Within DFT-PBE, TiBiAl2O6 (R32) is found to have a unit cell volume (hexagonal axes) of 311.5 Å³ and a number of formula units Z of 3.
Within r2SCAN+SOC, Au4In7Pd (P-43m) is found to have a unit cell volume of 272.0 Å³ and a number of formula units Z of 1.
TlLa3O6 (Cmc2_1) was studied in DFT-r2SCAN, where its cell volume V equals 666.4 Å³ and its number of formula units Z equals 4.
double perovskite Sr2CaTeO6 was studied in DFT-r2SCAN, where its unit cell volume equals 279.0 Å³ and its number of atoms in the cell equals 20.
Within DFT-r2SCAN, LaLuCu2O4 (P-3m1) is found to have a cell volume V (8 atoms) of 131.0 Å³.
NaDyTi2O6 (P2_1/m) was studied in DFT-r2SCAN, where its volume of the unit cell equals 218.8 Å³ and its number of formula units Z equals 2.
SrGa3(BO3)4 (R32) was studied in DFT-r2SCAN, where its cell volume (hexagonal axes, Z = 3) equals 598.8 Å³ and its volume per atom equals 9.980 Å³.
Within PBE+D2, Te (C2/m) is found to have a cell volume (6 atoms) of 187.3 Å³.
AuCd-type MoIr was studied in DFT-PBE, where its volume of the conventional unit cell equals 59.91 Å³ and its number of atoms in the cell equals 4.
Within DFT-PBEsol, LaAg2 (Imma) is found to have a volume of the conventional unit cell of 279.1 Å³ and a number of atoms in the cell of 12.
Within SOGGA, GaSb4P2As3 (Imm2) is found to have a cell volume V of 532.3 Å³ and a number of formula units Z of 2.
SrCaS4 (P2/c) was studied in optB88-vdW, where its unit cell volume equals 294.7 Å³ and its number of formula units Z equals 2.
Cd3MgO4 (Cmmm) was studied in MACE-MPA-0 (machine-learned potential), where its unit-cell volume equals 202.7 Å³ and its number of formula units Z equals 2.
Within r2SCAN+SOC, TaAgCu4 (F-43m) is found to have a conventional cell volume (Z = 4) of 316.0 Å³.
Within DFT-PBE, ScAlGe (Cmcm) is found to have a volume of the unit cell of 218.0 Å³ and a number of formula units Z of 4.
Within DFT-r2SCAN, Pd3Al4 (R-3m) is found to have a conventional cell volume (hexagonal axes) of 322.1 Å³, a number of formula units Z of 3 and a volume per atom of 15.34 Å³.
Li2SnS2Se (Cmc2_1) was studied in DFT-HSE06, where its unit-cell volume equals 561.0 Å³ and its number of formula units Z equals 4.
Be6S5O (P31m) was studied in DFT-PBEsol, where its cell volume V equals 152.9 Å³ and its number of atoms in the cell equals 12.
NbTi2Mo2S10 (Cm) was studied in r2SCAN+D3(BJ), where its unit cell volume (30 atoms) equals 555.5 Å³ and its volume per atom equals 18.52 Å³.
TaSi3C2Ge2 (Cm) was studied in DFT-PBE, where its volume of the conventional unit cell equals 230.5 Å³ and its number of formula units Z equals 2.
Within PET-MAD-S 1.6 (machine-learned potential), TaNbCN (Cm) is found to have a unit cell volume (8 atoms) of 89.51 Å³.
Within PET-MAD-S 1.6 (machine-learned potential), TiTa2Si6 (C222) is found to have a unit-cell volume of 253.8 Å³ and a number of atoms in the cell of 18.
KNa2BN2 (I4/mmm) was studied in PET-OMAD-S (machine-learned potential), where its volume of the unit cell (Z = 2) equals 182.1 Å³.
Within DFT-r2SCAN, YAlSn (Cmcm) is found to have a unit cell volume (12 atoms) of 283.4 Å³ and a volume per atom of 23.62 Å³.
CdZn3STe3 (Amm2) was studied in LDA+U, where its unit cell volume equals 415.4 Å³ and its number of atoms in the cell equals 16.
Within r2SCAN+rVV10, CuCo2Se3 (P2_1/m) is found to have a volume of the unit cell (24 atoms) of 394.1 Å³.
Within PBE+D3(BJ), TiReSe4 (P-6m2) is found to have a volume of the conventional unit cell of 121.6 Å³, a number of atoms in the cell of 6 and a volume per atom of 20.27 Å³.
PbGe3 (P-4m2) was studied in DFT-PBEsol, where its conventional cell volume (4 atoms) equals 108.1 Å³ and its volume per atom equals 27.03 Å³.
Within DFT-r2SCAN, β-nickel monoaluminide is found to have a unit cell volume (Z = 1) of 23.47 Å³.
Pd3Cu2Au4Sn (Cmmm) was studied in r2SCAN+rVV10, where its unit cell volume equals 312.0 Å³ and its number of atoms in the cell equals 20.
Within r2SCAN+rVV10, SrGdBi (P4/nmm) is found to have a unit cell volume of 206.6 Å³ and a number of formula units Z of 2.
W2ReFe2 (R-3m) was studied in DFT-r2SCAN, where its unit-cell volume (hexagonal axes) equals 213.3 Å³, its number of atoms in the cell equals 15 and its volume per atom equals 14.22 Å³.